Calculated properties

r2SCAN meta-GGA run on Ir2MgB2 (I4/mmm) finished: shear elastic modulus = 109 GPa, E-modulus = 282 GPa, Poisson coefficient = 0.29, D_calc = 12 g/cm3, bulk modulus B = 225 GPa, universal anisotropy factor AU = 0.73
r2SCAN+rVV10 run on Bi2Pd2Ba (P4/nmm) finished: density of states at the Fermi level with spin-orbit coupling = 0.52 per eV per atom